Calculated properties

Compound & Space group & Theory & Result \\
\hline
Zn2OS & I-42d, #122 & hybrid DFT (HSE06) & unit cell volume (Z = 4) 247.2 Å³; volume per atom 15.45 Å³ \\
Ir2Ti & Cmmm, #65 & MACE-MPA-0 (machine-learned potential) & volume of the conventional unit cell (12 atoms) 177.1 Å³; volume per atom 14.76 Å³ \\
Pt2W & C2/m, #12 & DFT-PBEsol & volume of the conventional unit cell (6 atoms) 89.66 Å³; volume per atom 14.94 Å³ \\
Al4Ni2CoIr & Pmm2, #25 & DFT-PBEsol & volume of the conventional unit cell (Z = 1) 97.08 Å³; volume per atom 12.14 Å³ \\
Cu3NS4 & I-42m & r²SCAN+D3(BJ) & unit cell volume (16 atoms) 245.1 Å³ \\
MgZnPb4Sn4Te10 & Pm & DFT-PBEsol & cell volume 619.9 Å³; number of atoms in the cell 20 \\
Ru2MoTi & P4/mmm, #123 & DFT-PBEsol & volume of the conventional unit cell (Z = 1) 57.03 Å³; volume per atom 14.26 Å³ \\
Al3Ni2Ce & P6/mmm, #191 & RPBE & volume of the unit cell 100.4 Å³; number of atoms in the cell 6 \\
ZrHfS4 & P4/mmm, #123 & PET-MAD-S 1.6 (machine-learned potential) & volume of the unit cell 120.4 Å³; number of formula units Z 1 \\
GaBiO3 & Cm, #8 & DFT-PBEsol & volume of the unit cell (Z = 2) 129.3 Å³ \\
TiSiC2 & R3m & rSCAN & unit-cell volume (hexagonal axes) 140.3 Å³; number of atoms in the cell 12 \\
BaGa2Se4 & I4/m & DFT (r2SCAN) & unit-cell volume (14 atoms) 406.5 Å³ \\